Computed values

With r²SCAN+rVV10, we obtain for Cd3CuCl8 (C2/m, #12) an effective hole mass for density of states calculations of 3.9 m_0, a valence band effective density of states N_v at 300 K of 1.9e+20 per cm³ and an energy separation to the next valence band of the same spin of 0.38 eV.